Computed values

FeHfP (space group Pnma) by DFT-PBE → cell volume (12 atoms) 164.0 Å³
CsGaHgS3 (space group C2/c) by r²SCAN+rVV10 → unit cell volume 2611 Å³, number of formula units Z 16
Pb2BiNbO6 (space group P4/mmm) by DFT-PBE → conventional cell volume 156.1 Å³, number of formula units Z 1
CsI3Nb (space group P-6m2) by r²SCAN+rVV10 → unit cell volume 385.8 Å³, number of atoms in the cell 10
PbPtZr (space group F-43m) by DFT (LDA) → unit cell volume 257.5 Å³, number of atoms in the cell 12
GePb5Si2 (space group Cm) by SevenNet-l3i5 (machine-learned potential) → unit-cell volume 559.6 Å³, number of atoms in the cell 16
Co3Ga4Mn (space group P4/mmm) by PET-OMat-S (machine-learned potential) → unit cell volume 98.78 Å³, number of atoms in the cell 8
CuFe2Pd3 (space group P4/mmm) by DFT-HSE06 → cell volume V 85.46 Å³, number of formula units Z 1, volume per atom 14.24 Å³
hafnium orthosilicate (space group I41/amd) by DFT (LDA) → unit cell volume (24 atoms) 252.0 Å³
SrAs2O6 (space group P-31m) by DFT-r2SCAN → cell volume V 112.2 Å³, number of atoms in the cell 9, volume per atom 12.47 Å³
MgZnTe2 (space group Pmc21) by DFT-PBEsol → conventional cell volume 244.8 Å³, number of formula units Z 2, volume per atom 30.61 Å³
KVO2(SO4)·3H2O (space group P21) by DFT-r2SCAN → volume of the conventional unit cell 374.4 Å³, number of atoms in the cell 36
CdPd3 (space group P63/mmc) by DFT-HSE06 → volume of the conventional unit cell 128.4 Å³, number of formula units Z 2, volume per atom 16.05 Å³
Mo3N4Zr (space group P-3m1) by SevenNet-0 (machine-learned potential) → volume of the unit cell (Z = 1) 85.16 Å³
cobalt diphosphide (space group Pa-3) by DFT (LDA) → unit-cell volume (12 atoms) 152.3 Å³
Mo3Ni2O8 (space group P63mc) by vdW-DF-cx → volume of the unit cell (26 atoms) 277.7 Å³, volume per atom 10.68 Å³
Ge3Pb (space group P-4m2) by DFT-PBE → unit-cell volume 113.9 Å³, number of atoms in the cell 4
Ag3PSe3 (space group R3c) by DFT-PBE → unit-cell volume (hexagonal axes, Z = 6) 1033 Å³
Ca3GeO (space group Imma) by SG4 → unit cell volume (Z = 4) 411.8 Å³
AuLa (space group Pnma) by DFT-r2SCAN → unit cell volume (8 atoms) 220.4 Å³
Cr8N (space group Fm-3m) by DFT-r2SCAN → cell volume V 395.8 Å³, number of formula units Z 4, volume per atom 10.99 Å³
Zr10AlPb6Sn (space group P-31m) by vdW-DF-cx → volume of the unit cell (Z = 1) 402.5 Å³
cadmium(II) oxide (space group P3m1) by PET-OMat-S (machine-learned potential) → volume of the unit cell 205.0 Å³, number of atoms in the cell 12, volume per atom 17.09 Å³
As2Ga4PSb (space group R3m) by GFN1-xTB (tight binding) → unit cell volume (hexagonal axes) 594.9 Å³, number of atoms in the cell 24, volume per atom 24.79 Å³